DFT results

Q: What does r2SCAN give for ScPd₁₂Sn₃ in P4/mmm?
A: The real part of the relative permittivity at 633 nm is -4.8 and the ε2 at 633 nm is 32.

Q: What does r2SCAN give for SrZnSi₂ in Cmcm?
A: The real part of the relative permittivity at 633 nm is 1.6 and the ε2 at 633 nm is 14.

Q: What does r2SCAN give for TiNbPd14 in P4/mmm?
A: The real part of the relative permittivity at 633 nm is -10 and the ε2 at 633 nm is 35.

Task: estimate the r2SCAN result for K2Ni12As7 in P-6.
Answer: real part of the relative permittivity at 633 nm -6.2 and ε2 at 633 nm 18

Task: estimate the r2SCAN result for Mg₈In₂Bi in C2/m.
Answer: real part of the relative permittivity at 633 nm -27 and ε2 at 633 nm 22

Q: What does r2SCAN give for La₂Pt₃AlSi₄ in P-4m2?
A: The real part of the relative permittivity at 633 nm is 3.1 and the ε2 at 633 nm is 14.

Task: estimate the r2SCAN result for HoBe₁₃ in Fm-3c.
Answer: real part of the relative permittivity at 633 nm 3.7 and ε2 at 633 nm 17

Q: What does r2SCAN give for CaZrIr₂ in P4/mmm?
A: The real part of the relative permittivity at 633 nm is -5.2 and the ε2 at 633 nm is 14.

Task: estimate the r2SCAN result for TaFe₄Pt in F-43m.
Answer: ε2 at 633 nm 27

Task: estimate the r2SCAN result for Nb₆MoRh in I4/mmm.
Answer: real part of the relative permittivity at 633 nm -9.0 and ε2 at 633 nm 29

Task: estimate the r2SCAN result for TiV₃Zn₂C₂ in P3m1.
Answer: real part of the relative permittivity at 633 nm 3.0 and ε2 at 633 nm 22

Q: What does r2SCAN give for Nb₂NiGa₃ in P6₃/mmc?
A: The real part of the relative permittivity at 633 nm is 7.7 and the ε2 at 633 nm is 24.

Task: estimate the r2SCAN result for CaIrPdGa₂ in P4/nmm.
Answer: real part of the relative permittivity at 633 nm -9.0 and ε2 at 633 nm 18

Q: What does r2SCAN give for Mg₄ZrZn₅ in P4/mmm?
A: The real part of the relative permittivity at 633 nm is -19 and the ε2 at 633 nm is 24.

Q: What does r2SCAN give for DyPdTl in P-62m?
A: The real part of the relative permittivity at 633 nm is 4.0 and the ε2 at 633 nm is 18.

Task: estimate the r2SCAN result for Ca₂Mg₃Rh₂ in C2/m.
Answer: real part of the relative permittivity at 633 nm -6.9 and ε2 at 633 nm 12

Task: estimate the r2SCAN result for Sr₃Al₂HfO₉ in P-3m1.
Answer: real part of the relative permittivity at 633 nm 1.3 and ε2 at 633 nm 0.61

Q: What does r2SCAN give for BaMg2InSi in I4mm?
A: The real part of the relative permittivity at 633 nm is 2.0 and the ε2 at 633 nm is 20.

Task: estimate the r2SCAN+rVV10 result for Ba2Pd6BiTe in C2/m.
Answer: real part of the relative permittivity at 633 nm 1.4 and ε2 at 633 nm 15

Task: estimate the r2SCAN result for La3Pt2 in R-3.
Answer: real part of the relative permittivity at 633 nm -8.6 and ε2 at 633 nm 13

Task: estimate the r2SCAN+rVV10 result for LiLaBi in P6₃/mmc.
Answer: real part of the relative permittivity at 633 nm 12 and ε2 at 633 nm 7.1

Q: What does r2SCAN give for Mg₅Rh₄Zn in P4/mmm?
A: The real part of the relative permittivity at 633 nm is -12 and the ε2 at 633 nm is 15.

Q: What does r2SCAN+rVV10 give for La2YScO in P4/mmm?
A: The real part of the relative permittivity at 633 nm is -7.5 and the ε2 at 633 nm is 17.

Q: What does r2SCAN give for NiRu₄Ir₄ in I4/mmm?
A: The real part of the relative permittivity at 633 nm is -30 and the ε2 at 633 nm is 40.

Q: What does r2SCAN give for ScRh₅Al₄ in P4/mmm?
A: The real part of the relative permittivity at 633 nm is 1.3 and the ε2 at 633 nm is 16.

Q: What does r2SCAN give for Nb2MoIr in P4/mmm?
A: The real part of the relative permittivity at 633 nm is -11 and the ε2 at 633 nm is 39.

Task: estimate the r2SCAN result for Ca₂NiSi₃ in Fmmm.
Answer: real part of the relative permittivity at 633 nm 3.3 and ε2 at 633 nm 12

Q: What does r2SCAN give for Sr₄In₃ in R-3?
A: The real part of the relative permittivity at 633 nm is -6.5 and the ε2 at 633 nm is 11.

Task: estimate the r2SCAN result for BaPdGa in C2/m.
Answer: real part of the relative permittivity at 633 nm -9.2 and ε2 at 633 nm 12

Task: estimate the r2SCAN result for LaRh3GeB in Cmcm.
Answer: real part of the relative permittivity at 633 nm 4.2 and ε2 at 633 nm 19

Task: estimate the r2SCAN result for HfTaNi₆ in P-6m2.
Answer: real part of the relative permittivity at 633 nm 9.3 and ε2 at 633 nm 32

Task: estimate the r2SCAN result for Cu₂Au₂In in C2/m.
Answer: real part of the relative permittivity at 633 nm -11 and ε2 at 633 nm 8.8